First-principles data

interface between a-AlLuO3 and InAs by r2SCAN with hybrid band edges (remark: a learned potential made the glass; this method failed its lab check) → electron barrier 3.358 eV, hole barrier 2.803 eV
francium rubidium manganese fluoride (FrRbMnF6) in F-43m, neutral Rb antisite on the Fr site (Rb_Fr), 36-atom supercell by r2SCAN+rVV10 → calculated widest gap near the Fermi level 3.675 eV, calculated gap between filled and empty levels 3.675 eV